Simulation summary

Pb2BO3I (No. 150) / r2SCAN+rVV10 / V/N 22 A^3/atom
O1-CoO2, double counting: following, kelvin: 600 / PBEsol+DMFT at 600 K, paramagnetic / paramagnetic bandgap Eg calculated with DMFT 0.0 eV / m*/m_DFT from DMFT 2.0 / Sommerfeld coefficient γ per formula unit from DMFT 19.9 mJ/(mol K²) / maximum persistent local magnetic moment along one axis in the paramagnetic state (DMFT) 0.7 Bohr magnetons / largest equal-time local moment along one axis in DMFT 1.57 Bohr magnetons
Sn2RbCl5 (No. 140) / r2SCAN+rVV10, averaged at 300 K / average hole effective mass 1.86 m_0
RbOH (No. 99) / HSE06 / calculated min. direct gap 5.66 eV
B1 CaS, +0.8% biaxial strain in the (111) plane / GW (G0W0 from LDA) / calculated smallest direct gap 4.984 eV [measured: unstrained CaS (NaCl structure, Fm-3m): smallest direct gap 5.34 eV (2 K, at X)]
B3O4F (No. 43) / r2SCAN / density 1.75 g/cc / energy above the convex hull of competing phases 37 meV per atom / cohesive energy 6.43 eV per atom
Pb2MoO5 (C2/m) / PBEsol / lowest hole effective mass in any crystal direction 1.37 m_0 / maximum eigenvalue of the hole effective-mass tensor 40.98 m_0 / hole DOS mass 4.29 m_0 / energy separation to the next band at the valence band maximum 0.38 eV / minimum VB1–VB2 splitting over states near the VBM 0.22 eV / splitting between the spin-up and spin-down valence band maxima 0.00 eV
2H-NbLiS2 (No. 194), -1% uniaxial strain along [0001] / PBEsol (remark: without LO-TO splitting) / highest-frequency Γ mode without LO–TO splitting 477 1/cm